DFT results

formula & space group & method & result \\
\hline
Ti5Fe4Au & P4/mmm, tetragonal & r2SCAN meta-GGA & unit cell volume 135.2 Å³; number of formula units Z 1; volume per atom 13.52 Å³ \\
NiIrF6 & R-3, rhombohedral & r2SCAN meta-GGA & unit cell volume (hexagonal axes) 288.7 Å³; number of formula units Z 3 \\
MgMnS2 & P-4m2 & r2SCAN+rVV10 & cell volume 87.18 Å³; number of formula units Z 1 \\
HfZr3O8 & P-4m2, tetragonal & r2SCAN meta-GGA & conventional cell volume 134.5 Å³; number of atoms in the cell 12 \\
W2Cu3Co3 & Amm2 & DFT-LDA & conventional cell volume 184.1 Å³; number of formula units Z 2 \\
SrIn2 & P4/nmm, tetragonal & DFT-LDA & cell volume V 174.9 Å³; number of formula units Z 2 \\
Ca2NiPd3As4 & P-4m2, tetragonal & r2SCAN meta-GGA & unit-cell volume (10 atoms) 185.1 Å³ \\
hexagonal TaB2 & - & SevenNet-0 (machine-learned potential) & unit-cell volume 27.77 Å³; number of formula units Z 1 \\
Cd2SeTe & R3m & DFT (PBE) & volume of the unit cell (hexagonal axes) 395.0 Å³; number of formula units Z 3; volume per atom 32.92 Å³ \\
InAlGa2O6 & Cm, monoclinic & SevenNet-0 (machine-learned potential) & volume of the unit cell 229.4 Å³; number of atoms in the cell 20 \\
Ba2MnMoO6 & Fm-3m & PET-OMat-S (machine-learned potential) & unit cell volume 569.5 Å³; number of atoms in the cell 40; volume per atom 14.24 Å³ \\
SrAl6Zn4 & P-6m2, hexagonal & MACE-MPA-0 (machine-learned potential) & unit cell volume (Z = 1) 197.4 Å³ \\
Ta5Se4 & I4/m, tetragonal & PET-MAD-S 1.6 (machine-learned potential) & conventional cell volume 331.1 Å³; number of atoms in the cell 18 \\
Sc2Se2S & C2/m & r2SCAN meta-GGA & unit cell volume 463.2 Å³; number of formula units Z 4; volume per atom 23.16 Å³ \\
ScNi & Cmcm, orthorhombic & r2SCAN meta-GGA & conventional cell volume 130.5 Å³; number of formula units Z 4 \\
BeSiN2 & Pbam, orthorhombic & r2SCAN meta-GGA & volume of the unit cell 134.2 Å³; number of atoms in the cell 16 \\